{"compound": "CuRuO₅", "space_group": "C2/c, no. 15", "method": "r2SCAN+rVV10", "calculated density [g/cm3]": 4.28, "energy relative to competing phases [meV atom⁻¹]": 212, "E_coh [eV/atom]": 4.17, "DOS at EF [per eV per atom]": 0.33}
{"compound": "Li2GeF6", "space_group": "P321", "method": "DFT (r2SCAN)", "calculated density [g/cm3]": 3.60, "energy relative to competing phases [meV atom⁻¹]": -68, "E_coh [eV/atom]": 4.33}